DFT results

At the DFT (r2SCAN) level, CePrO2Te [I4mm, No. 107] shows an E_f of -3.2 eV per atom.
According to r2SCAN+rVV10, CdMn3S4 [P3m1, No. 156] has an E_f of -1.0 eV per atom.
At the DFT (r2SCAN) level, Sc3ZrO [P6_3/mmc, No. 194] shows an E_f of -1.2 eV per atom.
According to rSCAN, AgPtCu2 [P2/m, No. 10] (1 + 1 superlattice) (remark: doubtful: it includes the strain energy of another functional's geometry) has an E_f of 0.0 eV per atom.
According to r2SCAN+rVV10, Rb2AgVS4 [Fddd, No. 70] has an E_f of -1.1 eV per atom.
According to r2SCAN+U, Bi2CuTiO6 [P2_1/c, No. 14] has an E_f of -1.8 eV per atom.
At the DFT (r2SCAN) level, NiIn10S10 [Pbam, No. 55] shows an E_f of -0.6 eV per atom.
At the DFT (r2SCAN) level, Cu3MoO3 [Cmmm, No. 65] shows an E_f of -1.1 eV per atom.
According to DFT (PBEsol), MgCa2F6 [P-31m, No. 162] has an E_f of -3.7 eV per atom.
At the r2SCAN+rVV10 level, Cu3GeS4 [P-43m, No. 215] shows an E_f of -0.4 eV per atom.
In experiments on ScB2 (P6/mmm), the formation enthalpy is -0.915 eV/atom (298 K). According to r2SCAN+D4, AlB2-type ScB2 [P6/mmm] has an E_f of -0.9 eV per atom.
According to DFT (r2SCAN), YNi9Si3 [C2/m] has an E_f of -0.5 eV per atom.